Computed values

At the r2SCAN meta-GGA level, cubic Sc₁₂Cu₆Ga [#204] shows a quadrupole coupling size (Cu) of 40.8 MHz, a highest NQR line (Cu) of 23.4 MHz and a field gradient Vzz (Ga) of 0.00 ×10²¹ V/m².
According to r2SCAN+U, tetragonal KMnCl₂F [#123] has a quadrupole coupling size (Mn) of 50.0 MHz, a highest NQR line (Mn) of 15.0 MHz, a field gradient Vzz (Cl) of 7.73 ×10²¹ V/m², a field gradient's asymmetry (Cl) of 0.33, a quadrupole coupling size (Cl) of 15.3 MHz and a highest NQR line (Cl) of 7.78 MHz.